- Ca7Cu17O24 (space group Pm): DFT (r2SCAN) E_above_hull 48 meV atom⁻¹, cohesive energy 4.56 eV per atom, mass density 5.07 g cm⁻³
- Ti2PtAl (space group P4/mmm): DFT (r2SCAN) D(EF) with spin-orbit interaction 0.56 per eV per atom, cohesive energy with SOC 5.30 eV per atom
- Sc4PdAg (space group F-43m): DFT (r2SCAN) interstitial electron count per f.u. 0.58
- Ca4YN3 (space group R-3m): DFT (r2SCAN) V/N 21.4 Å³ per atom
- Pb6SiSe8 (space group F-43m): hybrid DFT (HSE06) computed minimum direct energy gap 2.462 eV
- film of YN (100) on InP (110): r2SCAN+rVV10 with HSE06 band edges valence-band offset (YN minus InP) -0.198 eV, conduction-band offset (YN minus InP) -0.516 eV
- Sr3Sn4 (space group Cmcm): DFT (r2SCAN) L* 77, CIELAB red-green coordinate a* 3, CIE b* 0.00, CIELAB chroma C* 3
- In2CF2 (space group P-3m1): hybrid DFT (HSE06) computed energy band gap 0.39 eV
- cubic diamond (C), Al_C-N_C associate: hybrid DFT (HSE06) association energy (energy released on pairing) for (Al_C–N_C)^+ formed from Al_C^0 + N_C^+ 2.28 eV, association energy (energy released on pairing) for (Al_C–N_C)^0 formed from Al_C^- + N_C^+ 3.13 eV, association energy (energy released on pairing) for (Al_C–N_C)^- formed from Al_C^- + N_C^0 1.87 eV, association energy (energy released on pairing) for (Al_C–N_C)^2- formed from Al_C^- + N_C^- 1.31 eV
- BaLa3Te4 (space group Cmmm): r2SCAN+rVV10 mean atoms-in-molecules (AIM) basin volume for Ba 27.6 Å³, mean atoms-in-molecules (AIM) basin volume for La 25.4 Å³, mean atoms-in-molecules (AIM) basin volume for Te 45.2 Å³
- cubic LaAlO3 (space group Pm-3m): r2SCAN shifted to the HSE06 gap long-wavelength refractive index 2.04, electronic dielectric constant 4.14, RI at 589 nm 2.07, νd 43, E_onset (direct absorption, α = 1/μm) 5.83 eV, computed absorption edge offset above Eg 0.97 eV [measured: LaAlO3 (phase not stated): refractive index 4.98 (at 299792 nm, at 1 THz), electronic permittivity 4]
- MnSb3(PO4)6 (space group P1): hybrid DFT (HSE06) computed Eg (direct) 3.17 eV, computed band gap with SOC 3.17 eV
- Hg2SnSe4 (space group I-4), p-type carriers: HSE06 + SOC peak relaxation-time-normalized power factor at 300 K 7.4 ×10¹⁰ W/(m K² s), peak relaxation-time-normalized power factor at 600 K 27 ×10¹⁰ W/(m K² s), peak relaxation-time-normalized power factor at 900 K 51 ×10¹⁰ W/(m K² s)
- ordered crystalline InGaZnO4, interstitial nitrogen diffusion, q = -1: RPA+ on HSE06's orbitals (remark: this method missed its lab check) barrier height for migration in the [0 1 0] direction 1.07 eV
- α-Al2O3 (space group R-3c), Si on Al's site next to a vacancy of O: hybrid DFT (HSE06) (remark: Si_Al–v_O(-3) can rearrange into a lower defect; Si_Al–v_O can rearrange into a lower defect; some electrons of Si_Al(-3) may be the host's own) association energy (energy released on pairing) for EF at the CBM 2.61 eV
- Tm4BS3 (space group Cmmm): DFT (r2SCAN) (remark: 4f moments left out) magnetic moment per atom 0.00 μB per atom